hybrid DFT (HSE06) run on hexagonal ZrCoC (space group P-62m, No. 189), (10-10)-oriented surface, 15.4 Å film (remark: doubtful: the cells may be in different spin or electronic states, so their differences needn't come from the stated change) finished: net moment = 0.4 μB per atom
r²SCAN with HSE06 band edges run on LiScO2 (space group I41/amd), F on O's site, in the growth that favours it most (remark: further charges may be stable) finished: formation energy with Fermi level in mid gap = -1.25 eV
DFT (r2SCAN) run on rhombohedral HfTi₃CrC₅ (space group R3m, No. 160), -1.5% biaxial strain in the (0001) plane finished: strain normal to the (0001) plane = 0.957 %
r²SCAN+rVV10 run on tetragonal NaGaBr₂ (space group P4/mmm, No. 123) finished: electron density of states mass = 0.53 m_e, effective density of conduction states at 300 K = 9.8e+18 per cm³, distance to the next conduction band = 0.38 eV, hole mass = 0.24 m_e, hole density of states mass = 0.37 m_e, effective density of valence states at 300 K = 5.7e+18 per cm³
DFT (PBEsol) run on tetragonal Co₄Al₃Si (space group P4/mmm, No. 123) finished: volume = 11 Å³ per atom
r²SCAN with HSE06 band edges run on B-ditantalum pentoxide, Naᵢ center, in the growth that favours it most (remark: further charges may be stable) finished: formation energy with Fermi level in mid gap = -0.21 eV
DFT (r2SCAN) run on tetragonal Mg₂ZrPd₉ (space group P4/mmm, No. 123) finished: states at the Fermi level per eV per atom of its element (Zr 4d) = 0.61, states at the Fermi level per eV per atom of its element (Pd 4d) = 0.81
DFT (r2SCAN) run on rhombohedral HfZrCu₆ (space group R-3, No. 148) finished: mean Bader charge (Hf) = 1.55 e, mean Bader charge (Zr) = 1.54 e, mean Bader charge (Cu) = -0.52 e
DFT (r2SCAN) run on orthorhombic dipotassium tetrafluoroberyllate (space group Pnma, No. 62) finished: rms displacement at 298 K (K, a) = 0.120 Å, rms displacement at 298 K (K, b) = 0.140 Å, rms displacement at 298 K (K, c) = 0.141 Å, rms displacement at 298 K (Be, a) = 0.107 Å, rms displacement at 298 K (Be, b) = 0.115 Å, rms displacement at 298 K (Be, c) = 0.111 Å
DFT (PBEsol) run on blue vitriol (CuSO₄·5H₂O) finished: net moment = 0.0 μB per atom
r²SCAN+U run on monoclinic Mn₃Cr₃O₈ (space group C2/m, No. 12) finished: other spins edge below the valence band top = 0.33 eV, other spins edge above the conduction band bottom = 1.31 eV
DFT (r2SCAN) run on tetragonal La₅NiZn₄ (space group P4/mmm, No. 123) finished: plasma frequency = 4.00 eV, rms Fermi velocity = 4.38 ×10⁵ m/s, resistivity times mean free path = 14.9 ×10⁻¹⁶ Ω m², lowest plasma frequency = 3.51 eV, highest plasma frequency = 4.23 eV, resistivity times mean free path along best axis = 13.1 ×10⁻¹⁶ Ω m²
DFT (r2SCAN) run on cubic Na₁₄LiBa₁₄N₆ (space group Fm-3m, No. 225), (1 0 0)-oriented surface, terminated by 4 Na, with Ba, 4 Na and 4 Na beneath finished: work function = 2.6 eV
r²SCAN+rVV10 run on monoclinic Bi₂Sn₄Se₇ (space group C2/m, No. 12) finished: calculated band gap with spin-orbit coupling = 0.00 eV
DFT (r2SCAN) run on weberite-type Sm₃TaO₇ (space group C222₁, No. 20) finished: rms displacement along one axis at 298 K (Sm) = 0.070 Å, rms displacement along one axis at 298 K (Ta) = 0.059 Å, rms displacement along one axis at 298 K (O) = 0.088 Å
DFT (r2SCAN) run on tetragonal Pd₉Zn₂Bi (space group P4/mmm, No. 123) finished: elastic constant (C11) = 185 GPa, elastic constant (C12) = 145 GPa, elastic constant (C13) = 148 GPa, elastic constant (C33) = 181 GPa, elastic constant (C44) = 60.6 GPa, elastic constant (C66) = 54.9 GPa